{"compound": "ErV₂Ga₄(101)", "space_group": "I4/mmm, no. 139", "system": "4.0 Å slab", "method": "CHGNet 0.3.0 (machine-learned potential)", "surface formation energy [J/m^2]": 0.85}
{"compound": "Nb₄NiP(101)", "space_group": "P4/mcc, no. 124", "system": "5.8 Å slab", "method": "GGA-PBEsol", "surface formation energy [J/m^2]": 2.55}
{"compound": "Y₄Ni₃Zn(102)", "space_group": "Pm, no. 6", "system": "nonmagnetic calculation", "method": "r²SCAN", "surface formation energy [J/m^2]": 1.24}
{"compound": "mercury tungstate(111)", "space_group": "C2/c, no. 15", "method": "r²SCAN", "surface formation energy [J/m^2]": 0.38}
{"compound": "In₄AlP₂As₃(010)", "space_group": "Cm, no. 8", "system": "6.3 Å slab", "method": "LDA", "remark": "doubtful: it includes the strain energy of another functional's geometry", "surface formation energy [J/m^2]": 0.78}
{"compound": "chalcopyrite MgSiSb₂(101)", "method": "r²SCAN", "surface formation energy [J/m^2]": 0.62}
{"compound": "Ba2La2ZnW2O12", "space_group": "R-3", "system": "(01-12) surface, ending in O over La", "method": "r²SCAN", "surface formation energy [J/m^2]": 0.92}
{"compound": "BiGe₄Te₅(011)", "space_group": "Immm, no. 71", "system": "a half-occupied layer of Te termination above Ge, Te and Ge", "method": "r2SCAN+rVV10", "surface formation energy [J/m^2]": 0.28}
{"compound": "FePd₂Ni₆(010)", "space_group": "C2/m, no. 12", "system": "7.1 Å slab", "method": "GGA-PBEsol", "surface formation energy [J/m^2]": 2.44}
{"compound": "La₂AlSb₄(111)", "space_group": "P-4m2, no. 115", "method": "r2SCAN+rVV10", "surface formation energy [J/m^2]": 0.80}
{"compound": "Ho₂PdO₄(111)", "space_group": "Cmce, no. 64", "method": "r2SCAN+rVV10", "surface formation energy [J/m^2]": 1.68}
{"compound": "Cu₃Ga₃Al₄(111)", "space_group": "Im-3m, no. 229", "method": "r²SCAN", "surface formation energy [J/m^2]": 0.88}